DFT results

Q: What does r2SCAN meta-GGA give for Y3Ga5O12 (Ia-3d)?
A: The mean longitudinal polar phonon is 71 meV.

Q: What does r2SCAN meta-GGA give for LiSi₂B (#137)?
A: The mean longitudinal polar phonon is 53 meV.

Task: estimate the r2SCAN meta-GGA result for Sc₂Ti₂O₅Se₂ (#139).
Answer: mean longitudinal polar phonon 63 meV

Q: What does r2SCAN meta-GGA give for orthorhombic LiGaSe₂?
A: The mean longitudinal polar phonon is 36 meV.

Q: What does r2SCAN meta-GGA give for MgIn₂N₂ (#166)?
A: The mean longitudinal polar phonon is 64 meV.

Q: What does r2SCAN meta-GGA give for CaP₄ (#14)?
A: The mean longitudinal polar phonon is 24 meV.

Task: estimate the r2SCAN meta-GGA result for tetragonal Al₂S₃.
Answer: mean longitudinal polar phonon 56 meV

Q: What does r2SCAN meta-GGA give for PtSe (P42/m)?
A: The mean longitudinal polar phonon is 15 meV.